r²SCAN gives Ag₄Ge in I4/m, no. 87 a unit cell volume (Z = 2) of 173.3 Å³ and a volume per atom of 17.33 Å³.
MACE-MPA-0 (machine-learned potential) gives RuCo₂PtSi₂ in P4mm, no. 99 a unit cell volume (Z = 1) of 72.62 Å³.
r²SCAN predicts that BiTi8O7 in Cmmm has a unit cell volume of 397.1 Å³ and a number of atoms in the cell of 32.
GGA-PBEsol predicts that RbTi₂N₃ in P3̄m1, no. 164 has a unit cell volume (6 atoms) of 72.06 Å³ and a volume per atom of 12.01 Å³.
rMS-RPBEl gives SrCdCu2As2 in P-3m1 a unit cell volume (Z = 1) of 119.5 Å³ and a volume per atom of 19.92 Å³.
HSE predicts that Ga₂AlAsS₃ in Cm, no. 8 has a unit cell volume (Z = 2) of 319.0 Å³.
MS0 predicts that SnPbSSe in Pmmn, no. 59 has a unit cell volume (Z = 2) of 216.7 Å³ and a volume per atom of 27.08 Å³.
GGA-PBEsol gives SnSi₅C₃Ge₃ in P3m1, no. 156 a unit cell volume of 182.5 Å³ and a number of atoms in the cell of 12.
r²SCAN gives Cu₃Ta₂O₈ in P1̄, no. 2 a unit cell volume (Z = 1) of 150.0 Å³.
r2SCAN+rVV10 predicts that NaHgSb in P6₃mc, no. 186 has a unit cell volume of 153.7 Å³ and a number of formula units Z of 2.
PET-OMAD-S (machine-learned potential) gives V₃Pt in Pm3̄m, no. 221 a unit cell volume (Z = 1) of 54.12 Å³.
SevenNet-l3i5 (machine-learned potential) gives LaAlSe₃ in Pm3̄m, no. 221 a unit cell volume (5 atoms) of 119.9 Å³.
r²SCAN predicts that YPd₃Si in P4mm, no. 99 has a unit cell volume (Z = 1) of 88.10 Å³.
PET-MAD-S 1.6 (machine-learned potential) predicts that Ca₃Zr₃In₂N₂ in P4̄m2, no. 115 has a unit cell volume of 202.6 Å³ and a number of atoms in the cell of 10.
r²SCAN gives KZnGa3P4 in R3m a unit cell volume (hexagonal axes, 27 atoms) of 577.0 Å³.
PET-OMat-S (machine-learned potential) gives MgZn₃Hg₂Te₆ in C2, no. 5 a unit cell volume (24 atoms) of 783.4 Å³ and a volume per atom of 32.64 Å³.